DFT results

CdSnSiO5 [C2/c], -0.8% [001] uniaxial strain; r2SCAN; lowest optical phonon at the zone centre (negative if imaginary): 17.57 cm⁻¹; mean electronic relative permittivity: 3.485; long-wavelength refractive index (mean over directions): 1.867
Mg2Y3Sc [P4/mmm], +3% uniaxial strain along [100]; PBEsol; lowest optical phonon at the zone centre (negative if imaginary): 75.15 cm⁻¹
Ta2VRh [P4/mmm]; PET-OMat-S (machine-learned potential); lowest optical phonon at the zone centre (negative if imaginary): 101.6 cm⁻¹
B5N2As3 [R3m]; SevenNet-0 (machine-learned potential) (remark: doubtful: it relaxed to a cell whose proportions differ from the given one's by over 8%); lowest optical phonon at the zone centre (negative if imaginary): 86.19 cm⁻¹
ZrCo2P2 [I4/mmm]; HSE12; lowest optical phonon at the zone centre (negative if imaginary): 149.4 cm⁻¹
Nb2Ru [P-3m1]; HSE06; lowest optical phonon at the zone centre (negative if imaginary): 184.5 cm⁻¹
TaVCu6Zn4 [I4/mmm], sheared by +3.6% between the [110] and [001] axes; r2SCAN; lowest optical phonon at the zone centre (negative if imaginary): 84.01 cm⁻¹
Cd2OS [P3m1]; optPBE-vdW; lowest optical phonon at the zone centre (negative if imaginary): 41.82 cm⁻¹
BePbSb2 [I-42d], +1% biaxial strain in the (100) plane; r2SCAN; lowest optical phonon at the zone centre (negative if imaginary): 45.30 cm⁻¹
Mg2In3 [R-3m]; HSE06; lowest optical phonon at the zone centre (negative if imaginary): 28.11 cm⁻¹
SrAuSi [P63/mmc]; PBEsol; lowest optical phonon at the zone centre (negative if imaginary): 53.51 cm⁻¹
B6NP5 [Pmm2]; GFN1-xTB (tight binding); lowest optical phonon at the zone centre (negative if imaginary): 170.2 cm⁻¹